{"compound": "zircon ErO₄V", "system": "holes in the valence band", "method": "r²SCAN + spin-orbit coupling", "Seebeck coefficient at 900 K (doping 1e+18 per cm³) [μV/K]": 872, "Seebeck coefficient at 900 K (doping 1e+19 per cm³) [μV/K]": 674, "Seebeck coefficient at 900 K (doping 1e+20 per cm³) [μV/K]": 476, "Seebeck coefficient at 900 K (doping 1e+21 per cm³) [μV/K]": 281}
{"compound": "C12H16Cs2N12O16Zn", "space_group": "C2/m", "method": "r²SCAN+rVV10 shifted to the HSE06 gap", "refractive index at long wavelengths": 1.66, "electronic permittivity": 2.76, "refractive index at 589 nm": 1.68, "birefringence at long wavelengths": 0.312, "birefringence at 589 nm": 0.333, "Abbe number": 44}
{"compound": "BO₄PbV", "space_group": "Pnma, #62", "system": "temperature: 300", "method": "Boltzmann equation in PET-OMat, on a structure that the potential relaxed and DFT didn't", "share of the lattice thermal conductivity that is tunnelling between modes at 300 K by the Boltzmann equation in a learned potential [%]": 8.03, "share of the heat-carrying phonons' scattering that is by four-phonon collisions at 300 K by the Boltzmann equation in a learned potential [%]": 5.9, "free path beyond which half of the heat is carried at 300 K by the Boltzmann equation in a learned potential [nm]": 40.7, "lattice thermal conductivity along a at 300 K by the Boltzmann equation in a learned potential [W/(m K)]": 2.75, "lattice thermal conductivity along b at 300 K by the Boltzmann equation in a learned potential [W/(m K)]": 3.78, "lattice thermal conductivity along c at 300 K by the Boltzmann equation in a learned potential [W/(m K)]": 3.59}
{"compound": "GeP₂Pd₇", "space_group": "I4/mmm, #139", "method": "DFT (r2SCAN)", "states at the Fermi level [per eV per atom]": 0.54}
{"compound": "Fe₆IrNb", "space_group": "P4/mmm, #123", "method": "r²SCAN+SOC", "net magnetic moment [μB/atom]": 1.86}
{"compound": "Al₄O₈Si", "space_group": "C2/m, #12", "method": "DFT (r2SCAN)", "electron Frohlich coupling": 1.71, "electron polaron binding [meV]": 176, "electron polaron mass [m_e]": 0.58, "hole Frohlich coupling": 6.53, "mean longitudinal polar phonon [meV]": 101}
{"compound": "Rb4Ru2OCl10", "space_group": "I4/mmm", "method": "r²SCAN+rVV10 shifted to the HSE06 gap", "refractive index at long wavelengths": 2.26, "electronic permittivity": 5.09, "refractive index at 589 nm": 3.17, "birefringence at long wavelengths": 0.990, "birefringence at 589 nm": 3.270, "onset of direct absorption at 1 per μm [eV]": 1.88}
{"compound": "Ba₆F₂₆Mg₇", "space_group": "Immm, #71", "method": "DFT (r2SCAN)", "highest polar longitudinal frequency [cm-1]": 583}
{"compound": "Mn₂W", "space_group": "Fd3̄m, #227", "method": "SevenNet-l3i5 (machine-learned potential)", "volume [Å³/atom]": 12.4}
{"compound": "CrCu₆O₈", "space_group": "Fm3̄m, #225", "method": "r²SCAN+U", "volume [Å³/atom]": 12.2}
{"compound": "ZnIn2Se3S", "space_group": "P1", "method": "r²SCAN+rVV10", "volume [Å³/atom]": 26.0}
{"compound": "MnPtCuAl", "space_group": "F-43m", "system": "spins parallel", "method": "DFT (r2SCAN)", "net magnetic moment [μB/atom]": 1.03}
{"compound": "cubic AlLaO₃", "method": "a search for surface states (r²SCAN)", "remark": "may differ on a face or cut of like energy; the crystal distorts in a learned potential", "calculated reach of empty surface states into the gap [eV]": 0.00, "calculated reach of filled surface states into the gap [eV]": 0.19, "calculated part of the gap that surface states fill [eV]": 0.19}
{"compound": "V2MoCu", "space_group": "Fm-3m", "method": "PET-OMat-S (machine-learned potential)", "formation energy [eV/atom]": 0.11}
{"compound": "Ag₂BaMgO₈V₂", "space_group": "P3̄, #147", "system": "nitrogen-for-oxygen substitution, site 6g at 0.09 0.33 0.68, in equilibrium with the phases into which the crystal would decompose", "method": "r²SCAN with HSE06 band edges", "formation energy with Fermi level in mid gap [eV]": 4.22}
{"compound": "Al₄As₃Sb", "space_group": "P4̄3m, #215", "system": "conduction-band electrons", "method": "r²SCAN + spin-orbit coupling", "highest power factor over relaxation time (300 K) [×10¹⁰ W/(m K² s)]": 1.8, "highest power factor over relaxation time (600 K) [×10¹⁰ W/(m K² s)]": 5.0, "highest power factor over relaxation time (900 K) [×10¹⁰ W/(m K² s)]": 10}
{"compound": "MgCdSi2P4", "space_group": "I-4", "method": "DFT (r2SCAN)", "elastic constant (C16) [GPa]": -0.8}
{"compound": "ilmenite-type NiO₃Ti", "system": "arsenic-for-nickel substitution, 1 in 8", "method": "r²SCAN+rVV10", "remark": "not the ground state", "net spin moment of the cell [μB]": 13, "largest spin moment on one atom [μB]": 1.625}
{"compound": "Cu₄F₅O", "space_group": "Pmn2₁, #31", "method": "DFT (r2SCAN)", "formation energy [eV/atom]": -1.44}
{"compound": "HgLiNaO₂", "space_group": "P3m1, #156", "method": "hybrid DFT (HSE06)", "calculated least direct gap [eV]": 1.43, "calculated band gap with spin-orbit coupling [eV]": 1.42, "calculated least direct gap with spin-orbit coupling [eV]": 1.42}
{"compound": "RhTi", "space_group": "P4/mmm, #123", "method": "TM", "calculated band gap [eV]": 0.00, "lab value": "RhTi (phase not stated): band gap = 0 eV (a metal, no gap)"}
{"compound": "C₄H₇N₅O", "space_group": "P1̄, #2", "method": "r²SCAN+rVV10", "elastic constant (C24) [GPa]": -8.3, "elastic constant (C25) [GPa]": 5.9, "elastic constant (C26) [GPa]": -14.6, "elastic constant (C34) [GPa]": -2.6, "elastic constant (C35) [GPa]": -9.4, "elastic constant (C36) [GPa]": -2.2}
{"compound": "RuCuZn2", "space_group": "Fm-3m", "method": "PET-MAD-S 1.6 (machine-learned potential)", "shear modulus (Hill average) [GPa]": 55.06, "Young's modulus (Hill average) [GPa]": 148.2, "elastic constant C11 [GPa]": 191.5, "elastic constant C12 [GPa]": 144.8, "elastic constant C44 [GPa]": 96.55, "Poisson's ratio (Hill average)": 0.346}
{"compound": "ErCu(TeO3)2Br", "space_group": "P21/c", "method": "hybrid DFT (HSE06)", "remark": "4f moments left out", "sizes of the largest moments within atomic spheres (Cu) [μB]": 0.75}